First-principles data

cubic MgTaNi2 (space group Fm-3m, #225) was studied in DFT (LDA), where its volume of the conventional unit cell (Z = 4) equals 211.0 Å³.